With DFT-r2SCAN, we obtain for Y3Ni4Ga4 [Immm] a formation energy from the elements of -0.60 eV/atom.

With DFT-r2SCAN, we obtain for Mn2Au3 [I4/mmm] a V/N of 16.7 A^3/atom.